{"compound": "MnP3Si3", "space_group": "P21", "method": "r2SCAN", "Mn 3d partial density of states at the Fermi level per eV per Mn atom": 0.85, "Si 3p partial density of states at the Fermi level per eV per Si atom": 0.075, "P 3p partial density of states at the Fermi level per eV per P atom": 0.063}
{"compound": "Cr3Nb5Se20", "space_group": "Pm", "method": "r2SCAN+rVV10", "remark": "metallic, and in good metals electrons carry most of the heat", "ratio of bulk to shear moduli (K/G)": 1.54, "longitudinal sound velocity [km s⁻¹]": 3.57, "transverse elastic wave velocity v_t [km s⁻¹]": 2.11, "Debye velocity [km s⁻¹]": 2.33, "θ_D [K]": 248, "minimum lattice thermal conductivity κ_min [W/(m K)]": 0.55}
{"compound": "PdAl", "space_group": "P213", "system": "+1% biaxial strain in the (001) plane", "method": "PBEsol", "V/N [Å^3/atom]": 14.4}
{"compound": "CuHf4Rh", "space_group": "P4/mmm", "system": "(110)-oriented surface", "method": "r2SCAN+rVV10", "surface formation energy [J/m2]": 2.22}
{"compound": "Co3Fe5", "space_group": "Im-3m", "method": "the RPA on formation and cohesion (on r2SCAN's orbitals)", "remark": "from ferromagnetic hcp Co", "E_f (RPA) [eV atom⁻¹]": -0.14}
{"compound": "InP0.375As0.625/AlSb0.75P0.25 interface, pseudomorphic on InP(001)", "method": "HSE06+SOC", "band offset CBM(second layer) − CBM(first layer) [eV]": 0.832, "band offset VBM(first layer) − VBM(second layer) [eV]": -0.251, "calculated energy gap of the first layer [eV]": 0.697, "calculated energy gap of the second layer [eV]": 1.28}
{"compound": "α-FeSi2 contact on CdZnTe2(110)", "method": "r2SCAN with HSE06 band edges", "remark": "this method failed a lab check: a barrier's change between two contacts on one III–V crystal; this method failed a lab check: a barrier's change between two nitrides or other such compounds on Si or Ge", "electron injection barrier [eV]": 0.63, "hole injection barrier [eV]": 0.85}
{"compound": "V6MoRh5", "space_group": "P2/m", "method": "r2SCAN", "nearest-neighbour V–V distance [Å]": 2.44, "d_NN(V–Rh) [Å]": 2.51, "d_NN(V–Mo) [Å]": 2.62}
{"compound": "BrGdTe", "space_group": "Pmmn", "method": "HSE06", "calculated energy band gap [eV]": 2.08}
{"compound": "S5Sc6Se", "space_group": "C2/m", "method": "r2SCAN", "shear modulus μ [GPa]": 55.8, "modulus of elasticity in tension [GPa]": 141, "ν": 0.27, "theoretical density [g/cc]": 3.88, "hydrostatic bulk modulus [GPa]": 102, "universal anisotropy index A^U": 1.4}
{"compound": "CaGe(PO4)2", "space_group": "C2/c", "system": "holes", "method": "HSE06+SOC", "max. power factor/τ (Seebeck magnitude ≥ 100 μV/K, T = 300 K) [×10¹⁰ W/(m K² s)]": 8.2}
{"compound": "Ti6ZnTe2", "space_group": "P-62m", "method": "r2SCAN", "Ti 3d partial density of states at the Fermi level per eV per Ti atom": 0.63, "Zn 3d partial density of states at the Fermi level per eV per Zn atom": 0.017, "Te 5s partial density of states at the Fermi level per eV per Te atom": 0.002, "Te 5p partial density of states at the Fermi level per eV per Te atom": 0.040}
{"compound": "GeMg2Pd5Si2", "space_group": "P4/mbm", "method": "r2SCAN", "imaginary part of the dielectric constant due to interband transitions at 0.5 eV": 109, "imaginary part of the dielectric constant due to interband transitions at 0.75 eV": 57, "imaginary part of the dielectric constant due to interband transitions at 1 eV": 50, "imaginary part of the dielectric constant due to interband transitions at 1.25 eV": 35, "imaginary part of the dielectric constant due to interband transitions at 1.5 eV": 23, "imaginary part of the dielectric constant due to interband transitions at 2 eV": 13}
{"compound": "Al3CaLaO7", "space_group": "P21", "system": "p-type transport", "method": "HSE06+SOC", "remark": "The holes are so heavy that they may hop rather than move in bands, which the calculation assumes", "thermopower S with 1e+18 carriers/cm³ at 300 K [uV/K]": 713, "thermopower S with 1e+19 carriers/cm³ at 300 K [uV/K]": 515, "thermopower S with 1e+20 carriers/cm³ at 300 K [uV/K]": 318, "thermopower S with 1e+21 carriers/cm³ at 300 K [uV/K]": 136}
{"compound": "MoPV", "space_group": "P-62m", "method": "PBEsol+DMFT", "largest local d moment surviving at long times in the paramagnet [μB]": 0.193, "largest instantaneous d-shell magnetic moment [μB]": 1.832, "m*/m_band": 1.182}
{"compound": "O9Rb2Si4", "space_group": "P63/m", "method": "r2SCAN+SOC", "valence-band spin-splitting energy [meV]": 0.00, "spin-splitting parameter α of the valence band [eV Å]": 0.00, "spin splitting of the conduction band [meV]": 0.00, "conduction-band spin-splitting coefficient α [eV Å]": 0.00}
{"compound": "Cu4ZnZr", "space_group": "F-43m", "method": "r2SCAN", "elastic modulus c11 [GPa]": 212, "elastic modulus c12 [GPa]": 117, "elastic modulus c44 [GPa]": 80.3}
{"compound": "V3Si4C7", "space_group": "R3m", "system": "at 7.5 GPa", "method": "PBEsol", "calculated energy band gap [eV]": 0.00}
{"compound": "BaB2Se4", "space_group": "Cc", "system": "La on Ba's site", "method": "r2SCAN+rVV10 with HSE06 band edges", "remark": "further charges may be stable", "no. of unpaired e⁻ (charge +1)": 0.00, "no. of unpaired e⁻ (charge 0)": 1}
{"compound": "BBaFO3Zn", "space_group": "P-6", "method": "r2SCAN", "K_0 [GPa]": 92}
{"compound": "O14Pb5Ti5", "space_group": "P1", "method": "strained cells' levels (r2SCAN, without spin-orbit coupling)", "deformation potential constant for holes [eV]": 1.1}
{"compound": "cubic CdS(110)/WSe2(0001) junction", "method": "r2SCAN+rVV10", "work of separation [J/m2]": 0.26, "closest atomic contact across the interface [Å]": 3.39, "interfacial dipole [eV]": 0.26}
{"compound": "H2Li3O16P4V2", "space_group": "P1", "method": "r2SCAN+U shifted to the HSE06 gap", "calculated blueshift of the absorption onset from the bandgap [eV]": 0.10, "direct-transition absorption onset at α = 10 × 10⁴ cm⁻¹ [eV]": 1.90, "limiting efficiency of a 0.5-micrometre-thick solar cell based on the direct absorption spectrum [%]": 13.5}
{"compound": "SY2", "space_group": "P4/nmm", "system": "(101)-oriented surface", "method": "r2SCAN", "surface formation energy [J/m2]": 1.12}
{"compound": "MnPd6Sb", "space_group": "P4/mmm", "system": "antimony-121 Mössbauer spectra", "method": "r2SCAN", "Sb Mössbauer isomer shift with respect to InSb [mm/s]": 0.55, "signed quadrupole coupling constant (QCC) of Sb [mm/s]": 0.08, "V_zz at the Sb nucleus [×10²¹ V/m²]": -0.185, "EFG asymmetry (Sb)": 0.29}
{"compound": "O4S3Y4", "space_group": "Amm2", "method": "r2SCAN", "remark": "signs depend on the cell's orientation", "electronic EO coefficient r13^el [pm/V]": 0.51, "electronic EO coefficient r51^el [pm/V]": 0.81, "electronic EO coefficient r33^el [pm/V]": 0.40, "electronic EO coefficient r42^el [pm/V]": 0.08, "electronic EO coefficient r23^el [pm/V]": 0.07}
{"compound": "Ba8SSb5", "space_group": "I-4", "method": "r2SCAN+rVV10", "average Bader volume of Ba [Å³]": 30.2, "average Bader volume of Sb [Å³]": 53.6, "average Bader volume of S [Å³]": 40.4}
{"compound": "CoIrLaO6", "space_group": "P312", "system": "temp. 300 K", "method": "r2SCAN+U", "50% thermal conductivity accumulation frequency at 100 nm grain size [1/cm]": 75, "90% thermal conductivity accumulation frequency at 100 nm grain size [1/cm]": 271}
{"compound": "BaIrSiO6", "space_group": "P312", "system": "+1% uniaxial strain along [11-20]", "method": "PBEsol", "remark": "doubtful", "E_strain [meV per atom]": 0.444, "uniaxial stress σ (positive in tension) [GPa]": 1.149}
{"compound": "Ag3O6ScY2", "space_group": "C2/m", "method": "r2SCAN+D3(BJ)", "average high-frequency dielectric constant": 4.860, "directionally averaged long-wavelength refractive index": 2.204}
{"compound": "MgSe3Zn2", "space_group": "Cc", "system": "substitutional N on the Se site, Wyckoff 4a (0.37, 0.41, 0.12), at the chemical potential limit that most favors the defect", "method": "r2SCAN with HSE06 band edges", "remark": "further charges may be stable", "ΔE_f(q = +1) with the Fermi energy at the VBM [eV]": 3.33, "ΔE_f(q = 0) with the Fermi energy at the VBM [eV]": 2.65, "ΔE_f(q = -1) with the Fermi energy at the VBM [eV]": 3.01}
{"compound": "CrFe4Pd", "space_group": "F-43m", "method": "MACE-MPA-0 (machine-learned potential)", "lowest optical-branch frequency at the BZ center (negative for an imaginary mode) [1/cm]": 128.8}